Calculated properties

Within r2SCAN, LaScZnGa (F-43m) is found to have a reflectance (450 nm) of 54 %, a reflectance (550 nm) of 54 %, a reflectance (633 nm) of 59 % and a reflectance (650 nm) of 59 %.